{"compound": "BiZnBa2P", "space_group": "P21/m, no. 11", "method": "r²SCAN+rVV10", "volume [Å³/atom]": 34.5}